WAs in P4/nmm
functional: rVV10
volume of the unit cell: 67.22 Å³
number of formula units Z: 2

BiSeI (bismuth selenoiodide) in P3m1
functional: r2SCAN+rVV10
volume of the unit cell: 103.9 Å³
number of atoms in the cell: 3

melilite-type Ba2CuGe2O7
functional: r²SCAN
volume of the unit cell: 392.9 Å³
number of atoms in the cell: 24
volume per atom: 16.37 Å³

Au3Cu in Pm-3m
functional: PET-MAD-S 1.6 (machine-learned potential)
volume of the unit cell (Z = 1): 65.03 Å³
volume per atom: 16.26 Å³

Ti3Ir in Cmcm
functional: HSE06
volume of the unit cell (16 atoms): 248.2 Å³

Ga3PAs2 in Immm
functional: GFN1-xTB (tight binding)
volume of the unit cell (12 atoms): 229.8 Å³

Ag7MgAu8F32 in I422
functional: PBE0
volume of the unit cell: 1460 Å³
number of atoms in the cell: 96
volume per atom: 15.21 Å³

high-temperature barium metasilicate
functional: PET-MAD-S 1.6 (machine-learned potential)
volume of the unit cell (Z = 4): 321.3 Å³